1. Rb2WF8 (Imm2): r²SCAN calculated lowest direct bandgap including spin-orbit interaction 3.87 eV
2. β-Ga2O3/β-Al0.75Ga1.25O3 on β-Al0.5Ga1.5O3(001): a dielectric-dependent hybrid + spin-orbit coupling E_c(β-Al0.75Ga1.25O3) - E_c(β-Ga2O3) 0.666 eV, calculated bandgap of β-Ga2O3 5.150 eV, calculated bandgap of β-Al0.75Ga1.25O3 5.868 eV
3. InSbS (Cm), holes: r2SCAN + spin-orbit coupling (remark: The undoped crystal's own electrons and holes change the coefficient by 10 μV/K or more up to 10¹⁸ per cm³ at 900 K, and the second set's often at heavier doping and lower temperature too. Those values hang on the gap, and on giving electrons and holes the same relaxation time. r2SCAN usually makes a gap too narrow. HSE06 gives these bands a gap of 1.22 eV) largest ratio of power factor to scattering time at 300 K 8.4 ×10¹⁰ W/(m K² s), largest ratio of power factor to scattering time at 600 K 18 ×10¹⁰ W/(m K² s), largest ratio of power factor to scattering time at 900 K 30 ×10¹⁰ W/(m K² s)
4. monoclinic Rb2U2VSe6 (C2/m): r2SCAN+rVV10 size of the spin moment per uranium atom with spin-orbit interaction included 1.97 μ_B, size of the spin moment per vanadium atom with spin-orbit interaction included 2.38 μ_B, net spin magnetisation including spin-orbit coupling 6.78 μB per formula unit